Q: What does r2SCAN+rVV10 give for Sc2HfGe4Se9 [P-1, no. 2]?
A: The total magnetic moment is 0.00 μB per formula unit.

Q: What does revPBE give for perovskite RbMnF3 (remark: in its own antiferromagnetic order)?
A: The total magnetic moment is 0.00 μB per formula unit.

Task: estimate the r2SCAN+rVV10 result for CuSe2Cl [P21/c, no. 14].
Answer: total magnetic moment 0.00 μB per formula unit

Q: What does r2SCAN give for LaCd3 [Fm-3m, no. 225]?
A: The total magnetic moment is 0.00 μB per formula unit.